Computed values

1. ordered W₀.₆Mo₀.₄N (No. 8): PET-OMat-S (machine-learned potential) bulk modulus 357 GPa
2. MoTe₂O₇ (No. 2): r2SCAN+rVV10 bulk modulus 46 GPa
3. AgCuPd (No. 107): DFT-r2SCAN bulk modulus 144 GPa
4. La₄GeN₃ (No. 11): DFT-r2SCAN bulk modulus 95 GPa
5. ordered RbBa₀.₅Sr₀.₅I₃ (No. 146): DFT-PBEsol bulk modulus 13 GPa
6. TaMo5 (C2/m): r2SCAN+rVV10 bulk modulus 268 GPa
7. 6R-TaS2 (R3m): r2SCAN+rVV10 bulk modulus 52 GPa
8. MnRh₅ (No. 123): SevenNet-0 (machine-learned potential) (remark: doubtful: it relaxed to a cell whose proportions differ from the given one's by over 8%) bulk modulus 202 GPa